Simulation summary

Task: estimate the DFT-PBE result for TaMnSi (P6̄2m) (NM calculation).
Answer: shear modulus μ 99 GPa and elastic modulus 260 GPa

Q: What does DFT-PBEsol give for InAl₂N₃ (I4̄m2) ((001)-plane biaxial strain: -4.5%)?
A: The CBM effective mass is 0.22 m_0.